Simulation summary

## tetragonal Pr2Bi (space group I4/mmm, No. 139)
r2SCAN+rVV10 results
unscreened Drude ħω_p: 2.96 eV
minimum Drude plasma frequency over polarization directions: 1.89 eV
lowest plasmon frequency: 12.76 eV
opaque-surface solar absorptance α_sol: 52 %
visible light transmittance of a 10 nm film: 31 %
spectral width of the hyperbolic regime: 0.00 eV

## tetragonal Ti4Ni4Ge7 (space group I4/mmm, No. 139)
r2SCAN results
unscreened Drude ħω_p: 2.07 eV
minimum Drude plasma frequency over polarization directions: 1.73 eV
opaque-surface solar absorptance α_sol: 46 %
visible light transmittance of a 10 nm film: 27 %
average interband contribution to Im(ε) in the 800–2500 nm range: 39

## orthorhombic Hf3Pd2N (space group Cmmm, No. 65)
r2SCAN results
unscreened Drude ħω_p: 3.77 eV
minimum Drude plasma frequency over polarization directions: 3.47 eV
lowest plasmon frequency: 12.11 eV
opaque-surface solar absorptance α_sol: 45 %
visible light transmittance of a 10 nm film: 25 %
spectral width of the hyperbolic regime: 0.00 eV

## Y3Mg4Rh4 (space group Immm)
r2SCAN results
unscreened Drude ħω_p: 3.50 eV
minimum Drude plasma frequency over polarization directions: 3.13 eV
lowest plasmon frequency: 8.75 eV
localised surface plasmon Q factor (−ε1/ε2) for 633 nm light: 0.41
opaque-surface solar absorptance α_sol: 36 %
visible light transmittance of a 10 nm film: 24 %

## ThIr2Ge2 (space group P4/nmm)
r2SCAN results
unscreened Drude ħω_p: 3.53 eV
minimum Drude plasma frequency over polarization directions: 1.86 eV
lowest plasmon frequency: 17.75 eV
opaque-surface solar absorptance α_sol: 49 %
visible light transmittance of a 10 nm film: 28 %
spectral width of the hyperbolic regime: 0.00 eV

## rhombohedral La3Rh7Pt2 (space group R-3m, No. 166)
r2SCAN results
unscreened Drude ħω_p: 3.19 eV
minimum Drude plasma frequency over polarization directions: 2.94 eV
lowest plasmon frequency: 10.40 eV
localised surface plasmon Q factor (−ε1/ε2) for 633 nm light: 0.32
opaque-surface solar absorptance α_sol: 36 %
visible light transmittance of a 10 nm film: 19 %

## tetragonal Sr2Cu4GeP3 (space group P-4m2, No. 115)
r2SCAN results
unscreened Drude ħω_p: 2.87 eV
minimum Drude plasma frequency over polarization directions: 2.00 eV
lowest plasmon frequency: 15.02 eV
opaque-surface solar absorptance α_sol: 50 %
visible light transmittance of a 10 nm film: 56 %
spectral width of the hyperbolic regime: 0.05 eV

## cubic ZrGa3 (space group Pm-3m, No. 221)
r2SCAN results
unscreened Drude ħω_p: 7.67 eV
lowest plasmon frequency: 15.15 eV
localised surface plasmon Q factor (−ε1/ε2) for 633 nm light: 0.42
opaque-surface solar absorptance α_sol: 30 %
visible light transmittance of a 10 nm film: 24 %
average interband contribution to Im(ε) in the 800–2500 nm range: 34

## Ca2Mg3Ir2 (space group C2/m)
r2SCAN results
unscreened Drude ħω_p: 3.73 eV
minimum Drude plasma frequency over polarization directions: 3.22 eV
lowest plasmon frequency: 8.54 eV
localised surface plasmon Q factor (−ε1/ε2) for 633 nm light: 0.47
opaque-surface solar absorptance α_sol: 40 %
visible light transmittance of a 10 nm film: 35 %

## orthorhombic Sc2Ni4Al3 (space group Cmce, No. 64)
r2SCAN results
unscreened Drude ħω_p: 3.57 eV
minimum Drude plasma frequency over polarization directions: 3.02 eV
lowest plasmon frequency: 15.13 eV
localised surface plasmon Q factor (−ε1/ε2) for 633 nm light: 0.30
opaque-surface solar absorptance α_sol: 38 %
visible light transmittance of a 10 nm film: 29 %

## monoclinic ScZr4Ti (space group C2/c, No. 15)
r2SCAN results
unscreened Drude ħω_p: 2.29 eV
minimum Drude plasma frequency over polarization directions: 1.55 eV
lowest plasmon frequency: 15.48 eV
localised surface plasmon Q factor (−ε1/ε2) for 633 nm light: 0.09
opaque-surface solar absorptance α_sol: 38 %
visible light transmittance of a 10 nm film: 18 %

## Ba2Mg6Sn3 (space group P-62m)
r2SCAN results
unscreened Drude ħω_p: 2.14 eV
minimum Drude plasma frequency over polarization directions: 1.59 eV
lowest plasmon frequency: 10.77 eV
opaque-surface solar absorptance α_sol: 50 %
visible light transmittance of a 10 nm film: 19 %
spectral width of the hyperbolic regime: 0.00 eV